Within DFT (r2SCAN), tetragonal Al2CuRh (P4/mmm) is found to have a cell volume V (4 atoms) of 52.47 Å³.